First-principles data

When La10Zn6O21 (space group Fmm2) is calculated with r2SCAN+U, the formation energy is -3.0 eV/atom.
We ran DFT-LDA on CaFS (space group C2/m) (at the lattice parameters of BaSF) and found that its lowest zone-centre optic mode frequency (negative when imaginary) is -60.29 cm-1.
We ran r2SCAN meta-GGA on Fe$_{10}$HfY (space group Pmmm) and found that its net magnetic moment μ is 2.0 μB/atom.
When Al$_3$Hf on a HfO$_2$ substrate is calculated with r2SCAN meta-GGA (remark: a learned potential made the glass), the work function of the separated electrode is 4.12 eV and the work per unit area to separate the interface without relaxation is 2.11 J/m^2.
We ran r2SCAN+rVV10 on La7AsP5 (space group Cmcm) and found that its energy above the hull (EAH) is 0.0 meV atom⁻¹, its crystal binding energy relative to isolated atoms is 5.57 eV/atom and its mass density is 5.34 g/cm3.
We ran r2SCAN+rVV10 on the (010) surface of O$_4$SSn (space group P-1) (outermost layer O, subsurface O and Sn) and found that its surface LUMO depth below the bulk conduction band minimum is 0.17 eV and its direction-averaged surface stress (tensile positive) is 1.0 N/m.
We ran r2SCAN+rVV10 on FH$_4$In (space group C2/c) and found that its atomic volume is 16 Å³/atom.
When Cu$_5$Y (space group F-43m) is calculated with r2SCAN meta-GGA, the mean Bader atomic volume of yttrium is 14.0 Å3 and the mean Bader atomic volume of copper is 14.2 Å3.